We ran r2SCAN meta-GGA on Ba1 K2 Sb2 Sr1 (P-6m2, no. 187) and found that its electronic permittivity by r2SCAN is 7.43.
We ran r2SCAN meta-GGA on Au1 I4 K1 O12 (C2, no. 5) and found that its electronic permittivity by r2SCAN is 4.01.
We ran r2SCAN meta-GGA on Be1 Li1 Sb1 (P63mc, no. 186) and found that its electronic permittivity by r2SCAN is 11.72.
We ran r2SCAN meta-GGA on Cu1 K2 Se4 Ta1 (Fddd, no. 70) and found that its electronic permittivity by r2SCAN is 4.73.
We ran r2SCAN meta-GGA on CrVO4-type TlPO4 and found that its electronic permittivity by r2SCAN is 3.67.
When Be1 Na2 O4 Si1 (Pc, no. 7) is calculated with r2SCAN meta-GGA, the electronic permittivity by r2SCAN is 2.51.
We ran r2SCAN meta-GGA on Br3 Rb1 (R-3m, no. 166) and found that its electronic permittivity by r2SCAN is 3.73.
When S1 Se1 Th1 (Pnma, no. 62) is calculated with r2SCAN meta-GGA, the electronic permittivity by r2SCAN is 9.29.
When thortveitite-type Ca2As2O7 (C2/m, no. 12) is calculated with r2SCAN meta-GGA, the electronic permittivity by r2SCAN is 2.89.
We ran r2SCAN meta-GGA on Tl3NbO4 (P-3) and found that its electronic permittivity by r2SCAN is 4.59.
We ran r2SCAN meta-GGA on Na2Mg(SeO4)2·2H2O (P-1, no. 2) and found that its electronic permittivity by r2SCAN is 2.58.
When Zr3TiO8 (I-42m) is calculated with r2SCAN meta-GGA, the electronic permittivity by r2SCAN is 5.26.
When ilmenite-type ZnTiO3 is calculated with r2SCAN meta-GGA, the electronic permittivity by r2SCAN is 5.32.
We ran r2SCAN meta-GGA on double perovskite Ba2ScSbO6 and found that its electronic permittivity by r2SCAN is 4.20.
When Pb2ScSbO6 (R3) is calculated with r2SCAN meta-GGA, the electronic permittivity by r2SCAN is 5.33.
When Hg2 O4 W1 (C2/c, no. 15) is calculated with r2SCAN meta-GGA, the electronic permittivity by r2SCAN is 5.66.